Computed values

CaNi3ZnAl (P2/m, no. 10), ε_[100] = -1.5%, uniaxial by r2SCAN+rVV10 => volume per atom 14.5 A^3/atom
RuAlGa (Fdd2, no. 43) by r²SCAN (remark: doubtful: the gap is so narrow that the bands may be inverted) => electron band mass 1.73 m_e
P-4m2 AlGaAs2(112) [zincblende (110)] on I-42d CuGaSe2(110), fit 2 by r2SCAN+rVV10 => work of separation (WoS) 1.44 J/m², d_min across the interface 2.33 Å, interface dipole potential step -0.06 eV
Ca3Au9Sn2 (Immm) by r²SCAN => plasma frequency ω_p 4.24 eV, Fermi velocity v_F (rms) 6.67 ×10⁵ m/s, bulk resistivity × electron mean free path 19.6 ×10⁻¹⁶ Ω m², lowest plasma frequency ω_p 3.66 eV, ħω_p (max) 5.04 eV, resistivity scaling figure of merit ρλ for the best axis 14.9 ×10⁻¹⁶ Ω m²
Ta3VCo2 (Fmm2, no. 42) by r²SCAN => N(E) within ~0.4 eV of E_F 0.947 states/eV per atom, highest Γ-point phonon frequency of the simulation cell 337.6 cm⁻¹
Mn2CoRhAs2 (Pm, no. 6) by r²SCAN => Mn 3d PDOS at E_F (states/eV/Mn atom) 0.42, Co 3d PDOS at E_F (states/eV/Co atom) 0.70, Rh 4d PDOS at E_F (states/eV/Rh atom) 0.52, As 4s PDOS at E_F (states/eV/As atom) 0.023, As 4p PDOS at E_F (states/eV/As atom) 0.23
HoPd2Ge2 (I4/mmm, no. 139) by r²SCAN => unscreened Drude ħω_p 5.53 eV, lowest bare plasma energy over all polarisations 4.64 eV, energy of the lowest plasmon mode 14.98 eV, localized surface plasmon resonance quality factor −ε_1/ε_2 at 633 nm 0.41, α_s (opaque sample) 41 %, light transmittance τ_v of a 10 nm layer 45 %
Cu6Zn5Al (Cmmm, no. 65) by r²SCAN => absorption cross section per particle volume (C_abs/V) for a small sphere immersed in water, 400 to 700 nm 22 μm²/μm³, absorption cross section per particle volume (C_abs/V) for a small sphere immersed in water, 700 to 1350 nm 0.66 μm²/μm³
AgIn2AsS2 (I-4m2, no. 119), (0 0 1)-oriented surface, top layer a half-occupied layer of Ag, then S, from the bulk band edges by r2SCAN+rVV10 => valence band maximum below the vacuum level 5.39 eV
B5P3AsSb (R3m) by PBEsol => volume per atom 13.2 A^3/atom
O1-NiO2 (P-3m1) by r2SCAN+U => volume per atom 10.3 A^3/atom
Ni2Al (P-62m, no. 189) by HISS => N(E) within ~0.2 eV of E_F 0.359 states/eV per atom
ScAuS2 (P3m1) by r2SCAN+D3(BJ)-ATM => volume per atom 20.4 A^3/atom
C10H12La2O16 (P21/c, no. 14) by r2SCAN+rVV10 => m_e* at 7° from c 10 m_e, electron effective mass along b 36 m_e
SrIn2P2 (P63/mmc), Sr vacancy, in the growth that favours it most by r2SCAN+rVV10 with HSE06 band edges (remark: further charges may be stable) => defect formation energy with E_F halfway between the VBM and CBM 0.48 eV
orthorhombic GeS(001)/cubic pyrochlore Ca2Ta2O7(110) by r2SCAN+rVV10 with HSE06 band edges => valence band offset E_v(film) − E_v(substrate) 1.60 eV, conduction band offset E_c(film) − E_c(substrate) -0.42 eV
Ca2Ni3Ga2 (C2/m, no. 12) by r²SCAN => reflectivity at 450 nm 44 %, reflectivity at 550 nm 50 %, reflectivity at 633 nm 57 %, reflectivity at 650 nm 57 %
In2Ga3N5 (I-4m2, no. 119) by r²SCAN (remark: without LO-TO splitting) => top zone-centre optical mode 670 cm⁻¹
HoCr4Al8 (I4/mmm, no. 139) by r²SCAN => ΔE_f -0.30 eV atom⁻¹
Y2MoO3(SeO3)3 (P-1), interstitial O by r2SCAN with HSE06 band edges (remark: further charges may be stable) => Franck-Condon shift d_FC for capture of an electron by a center of charge +1 1.36 eV, average vibrational quantum for electron capture by a centre of charge +1 70 meV, lower bound on the HR factor for electron capture at charge +1 19.5
Ba4SSe3 (R-3m, no. 166), neutral missing Ba atom (v_Ba) (next to 3 S and 3 Se), periodic cell with 32 atoms by r²SCAN => average displacement of first-nearest-neighbor atoms away from the defect site 0.175 Å, maximum host-atom displacement 0.202 Å
Ba6Y2Ti4O17 (P63/mmc, no. 194) by r²SCAN => slope of E_g versus pressure 10.8 meV/GPa, calculated band gap volume deformation potential -1.21 eV, calculated a_V (lowest direct gap) -1.21 eV, modulus of hydrostatic compression 112 GPa
Ag2Ga2TeS3 (C2) by r²SCAN => ΔE_f -0.53 eV atom⁻¹
Ba6Pd2O (P21/c) by r²SCAN => electric field gradient (EFG) V_zz at oxygen nuclei -1.27 ×10²¹ V/m², O-site field-gradient asymmetry parameter 0.56, O NQCC (absolute value) 0.788 MHz, highest zero-field quadrupole resonance frequency of the O nuclei 0.224 MHz